Simulation summary

- YNi2Si2 (space group I4/mmm), -2% biaxial strain in the (110) plane: PET-OMAD-S (machine-learned potential) energy difference ΔE with respect to the unstrained lattice 7.438 meV atom⁻¹, mean biaxial stress (tension positive) -4.305 GPa